Simulation summary

At the r²SCAN level, ErMn2Si2 (space group I4/mmm) (remark: 4f moments left out) shows a total spin moment of 0.00 μB/formula unit. At the r²SCAN+U level, Cu2In2O5 (space group Pna2_1) shows a total spin moment per formula unit of 0.00 μB. According to r²SCAN+rVV10, Y2Zn2Se5 (space group Pmn21) has a total magnetic moment of 0.00 μB/formula unit. At the r²SCAN level, Ag2PdAl (space group P4mm) shows a magnetic moment of 0.00 μB per formula unit.